Calculations on Bi3Sc in contact with a-Al2O3 with r²SCAN with HSE06 band edges (remark: a learned potential made the glass; doubtful) yield a hole barrier of 4.306 eV. With r²SCAN+U, we obtain for KAgPuCl6 in P-31c a band centre from the valence band top (filled shells, Pu 5f) of -2.37 eV, an electrons per atom (filled shells, Cl 3p) of 5.4 and a band centre from the valence band top (filled shells, Cl 3p) of -2.36 eV.